Calculated properties

## cubic Ru<sub>2</sub>HfGe (Fm-3m)
r2SCAN results
cell volume V: 240.2 Å³
number of atoms in the cell: 16